Computed values

D019 Co3Mo
functional: r2SCAN
vibrational entropy at 50 K: 4.0 J/(mol K)
vibrational entropy at 100 K: 24.8 J/(mol K)
vibrational entropy at 200 K: 71.6 J/(mol K)
vibrational entropy at 298 K: 106.8 J/(mol K)
vibrational entropy at 600 K: 173.2 J/(mol K)
vibrational entropy at 1000 K: 223.2 J/(mol K)

Al3Pd2Ac (P6/mmm)
functional: r2SCAN
distance to the convex hull: 0.0 meV atom⁻¹
cohesive energy (E_coh): 4.57 eV per atom
DOS at the Fermi level: 0.42 per eV per atom
unenhanced Sommerfeld coefficient γ: 5.94 mJ/(mol K²)
calculated density: 7.43 g/cm3
formation energy per atom including spin-orbit coupling: -0.819 eV per atom

a-ZrO2–SrO (81 mol% ZrO2, 19 mol% SrO)
functional: r2SCAN+rVV10
remark: a learned potential made the glass
S_vib(300 K): 2.44 k_B per atom
energy of zero-point motion: 64.7 meV atom⁻¹

Pt3In2 in which Co and Pb respectively replace 4 of 12 Pt and 2 of 8 In atoms
functional: r2SCAN
remark: it fails the test of stability
relative volume of formation: -2.94 %
energy of formation ΔE_f: -0.269 eV/atom
ΔE vs. competing phases: 0.15 eV/atom

ZnSn2 (Fm-3m)
functional: r2SCAN
distance to the convex hull: 158 meV atom⁻¹
cohesive energy (E_coh): 2.51 eV per atom
DOS at the Fermi level: 0.31 per eV per atom
unenhanced Sommerfeld coefficient γ: 2.19 mJ/(mol K²)
calculated density: 6.72 g/cm3
formation energy per atom including spin-orbit coupling: 0.160 eV per atom

Ta3Te (C2/m), temperature: 1000
functional: self-consistent phonons (a learned potential corrected by r2SCAN+rVV10, on DFT's structure as the potential relaxed it when warm)
vibrational entropy at 1000 K from SCPH with an r2SCAN-corrected machine-learning potential: 281.6 J/(mol K)
anharmonicity score at 1000 K for classical nuclei from SCPH with an r²SCAN-corrected ML potential: 0.29

In3AuY8 (P6_3mc)
functional: r2SCAN
distance to the convex hull: 3 meV atom⁻¹
cohesive energy (E_coh): 4.18 eV per atom
DOS at the Fermi level: 0.76 per eV per atom
unenhanced Sommerfeld coefficient γ: 21.5 mJ/(mol K²)
calculated density: 6.16 g/cm3
formation energy per atom including spin-orbit coupling: -0.556 eV per atom

Cu2Tl3Br2Cl5 (I4/mmm)
functional: r2SCAN+rVV10
distance to the convex hull: 6 meV atom⁻¹
cohesive energy (E_coh): 3.00 eV per atom
DOS at the Fermi level: 0.20 per eV per atom
unenhanced Sommerfeld coefficient γ: 5.6 mJ/(mol K²)
calculated density: 6.03 g/cm3
formation energy per atom including spin-orbit coupling: -0.883 eV per atom